First-principles data

Formula & Symmetry & Case & Functional & Computed VBM–CBM gap [eV] & observed \\
\hline
Al2Cr2V2O9 & P-3c1 & - & HSE06 hybrid DFT & 3.02 & - \\
chalcopyrite AgInS2 & I-42d & -1% uniaxial strain along [100] & r2SCAN meta-GGA & 0.82 & unstrained AgInS2 (chalcopyrite, I-42d): band gap 1.9 eV \\